Compound; Symmetry; Theory; Result
BaLa2MgS5; I4/mcm; DFT (r2SCAN); "cell volume V (36 atoms) 898.3 Å³; volume per atom 24.95 Å³"
LaAuGe2; P21/m; PET-MAD-S 1.6 (machine-learned potential); unit cell volume (8 atoms) 177.5 Å³
Li2SnBr6; P-31m; r²SCAN+D3(BJ); "conventional cell volume 242.9 Å³; number of atoms in the cell 9"
P2S; P21/m; vdW-DF3-opt2; "unit cell volume (6 atoms) 117.2 Å³; volume per atom 19.53 Å³"
WMoSe2Te2; P3m1; PBE+D3(BJ); "unit cell volume 131.6 Å³; number of formula units Z 1; volume per atom 21.94 Å³"
HgGeS; Pmn21; DFT (r2SCAN); "volume of the conventional unit cell (6 atoms) 152.5 Å³; volume per atom 25.41 Å³"
Cr2OCl2; C2/m; r²SCAN+rVV10; unit cell volume (Z = 2) 174.5 Å³
Sr2HfFeO6; Fm-3m; SevenNet-l3i5 (machine-learned potential); "conventional cell volume 521.3 Å³; number of formula units Z 4"
TaMoN; P4/nmm; DFT (PBEsol); "unit-cell volume (6 atoms) 72.99 Å³; volume per atom 12.17 Å³"
potassium lanthanum sulfide (KLaS2); R-3m; DFT (PBEsol); "unit cell volume (hexagonal axes) 338.1 Å³; number of formula units Z 3; volume per atom 28.17 Å³"
Au2InSn4; R-3m; HSE03+SOC; "unit cell volume (hexagonal axes) 540.0 Å³; number of atoms in the cell 21"
H2Zn4AsPO10; P1; MACE-MPA-0 (machine-learned potential); "cell volume 213.4 Å³; number of atoms in the cell 18"
NaLaCdTe3; Cmcm; r²SCAN+rVV10; "cell volume (24 atoms) 806.4 Å³; volume per atom 33.60 Å³"
CaAg3Ga; I4mm; DFT (PBEsol); "cell volume 202.9 Å³; number of atoms in the cell 10"
NaMoIO6; P21212; r²SCAN+rVV10; cell volume V (Z = 2) 248.8 Å³
Ti3InB; Pm-3m; DFT (PBEsol); "volume of the conventional unit cell (Z = 1) 78.68 Å³; volume per atom 15.74 Å³"